When monoclinic Zn2K2TeO6 (C2/m) is calculated with r²SCAN, the unit cell volume (22 atoms) is 306.2 Å³. When rhombohedral strontium bismuth oxide SrBiO3 (R-3) is calculated with r²SCAN, the unit cell volume (hexagonal axes, Z = 6) is 470.2 Å³ and the volume per atom is 15.67 Å³. We ran PET-MAD-S 1.6 (machine-learned potential) on rhombohedral MgPbSeTe (R3m) and found that its unit cell volume (hexagonal axes, Z = 3) is 333.2 Å³. We ran r2SCAN+rVV10 on rhombohedral sodium tin bromide (R3c) and found that its unit cell volume (hexagonal axes, Z = 6) is 973.2 Å³ and its volume per atom is 32.44 Å³. We ran PBE+D3 on galena (lead sulfide) and found that its unit cell volume is 208.9 Å³, its number of formula units Z is 4 and its volume per atom is 26.11 Å³. We ran LDA on tetragonal BeCa3N2O (P4/mmm) and found that its unit cell volume is 94.92 Å³, its number of atoms in the cell is 7 and its volume per atom is 13.56 Å³. We ran PBEsol on tetragonal cesium rubidium osmium oxide CsRbOsO4 (I-4) and found that its unit cell volume (Z = 2) is 368.5 Å³. We ran PBE on monoclinic Bi4AsO4Br (C2/m) and found that its unit cell volume is 401.3 Å³, its number of formula units Z is 2 and its volume per atom is 20.06 Å³. When tetragonal manganese(II,III) oxide (I4_1/amd) is calculated with PBE, the unit cell volume is 316.7 Å³ and the number of atoms in the cell is 28. When trigonal RhC6N6H3 (P-31m) is calculated with PBEsol, the unit cell volume (Z = 1) is 219.9 Å³. We ran r²SCAN on rhombohedral SiSn (R3m) and found that its unit cell volume (hexagonal axes) is 815.1 Å³, its number of formula units Z is 15 and its volume per atom is 27.17 Å³. When Hf2Br5Cl (Amm2) is calculated with HSE06+D3(BJ), the unit cell volume is 459.0 Å³, the number of formula units Z is 2 and the volume per atom is 28.69 Å³. When Cd3SnTe4 (P4/mmm) is calculated with PBE, the unit cell volume (Z = 1) is 237.6 Å³ and the volume per atom is 29.70 Å³. When B1 lanthanum monoselenide is calculated with r2SCAN+rVV10, the unit cell volume is 224.8 Å³, the number of atoms in the cell is 8 and the volume per atom is 28.10 Å³. When monoclinic barium bismuth tantalum oxide Ba2BiTaO6 (P2_1/c) is calculated with PBEsol, the unit cell volume (Z = 2) is 307.8 Å³. When alpha-strontium disilicide is calculated with MACE-MPA-0+D3(BJ) (machine-learned potential), the unit cell volume is 269.3 Å³ and the number of formula units Z is 4. We ran PET-OMAD-S (machine-learned potential) on tetragonal lanthanum oxychloride and found that its unit cell volume is 117.9 Å³ and its number of atoms in the cell is 6. When tetragonal lanthanum platinum antimonide LaPt6Sb (P4/mmm) is calculated with PET-MAD-S 1.6 (machine-learned potential), the unit cell volume is 141.7 Å³ and the number of formula units Z is 1. We ran r2SCAN+rVV10 on hexagonal ZrPH (P-6m2) and found that its unit cell volume is 38.61 Å³, its number of formula units Z is 1 and its volume per atom is 12.87 Å³. When La3Se4 (I-43d) is calculated with revTPSS, the unit cell volume is 738.1 Å³ and the number of formula units Z is 4. When tetragonal mercury zinc sulfide Hg4ZnS5 (I-4m2) is calculated with Hartree-Fock, the unit cell volume is 530.8 Å³ and the number of formula units Z is 2. We ran PBEsol on cubic zinc oxide (F-43m) and found that its unit cell volume is 94.74 Å³, its number of formula units Z is 4 and its volume per atom is 11.84 Å³. We ran rev-vdW-DF2 on HfSnSe4 (Cm) and found that its unit cell volume is 318.2 Å³ and its number of formula units Z is 2. We ran HSE06 on orthorhombic titanium tin oxide TiSn3O8 (Immm) and found that its unit cell volume (Z = 2) is 278.4 Å³. When monoclinic Hf-Nb compound HfNb (P2_1/m) is calculated with PBEsol, the unit cell volume (4 atoms) is 77.75 Å³. We ran PET-OMat-S (machine-learned potential) on rhombohedral Ga2PSb (R-3m) and found that its unit cell volume (hexagonal axes) is 248.3 Å³ and its number of formula units Z is 3. When orthorhombic Fe-Pd-Pt compound FePd2Pt (Pmmm) is calculated with EAM (force field), the unit cell volume is 55.36 Å³, the number of formula units Z is 1 and the volume per atom is 13.84 Å³. We ran r²SCAN on SrMg2Ag2 (I4/mmm) and found that its unit cell volume is 248.8 Å³ and its number of formula units Z is 2. When monoclinic ordered NiGe0.25Si0.75 (Pm) is calculated with PBEsol, the unit cell volume (8 atoms) is 97.03 Å³ and the volume per atom is 12.13 Å³. We ran HSE06 on BaRuO4 (I41/amd) and found that its unit cell volume is 453.6 Å³, its number of formula units Z is 4 and its volume per atom is 18.90 Å³. When BaLa9Ge2S8 (P4/nmm) is calculated with r²SCAN, the unit cell volume is 1093 Å³ and the number of atoms in the cell is 40. We ran r²SCAN on scheelite-type YAsO4 (I41/a) and found that its unit cell volume is 280.1 Å³ and its number of atoms in the cell is 24.